## Er<sub>2</sub>Fe<sub>3</sub>Si<sub>5</sub> (P4/mnc)
r2SCAN results
largest sphere-integrated spin magnetic moment (4f moments omitted): 0.80 μ_B
splitting between spin-up and spin-down bands averaged over the top 1 eV of filled states: 0.019 eV
average spin splitting in the lowest 1 eV of unoccupied states: 0.032 eV
maximal spin polarization P of the charge current: 18 %
energy difference E<sub>non</sub>-AM − E<sub>AM</sub> between the most stable non-altermagnetic and altermagnetic orders: 0.9 meV per magnetic atom

## hexagonal SmCo₃Ga₂ intermetallic (P6/mmm)
r2SCAN results
largest sphere-integrated spin magnetic moment (4f moments omitted): 1.85 μ_B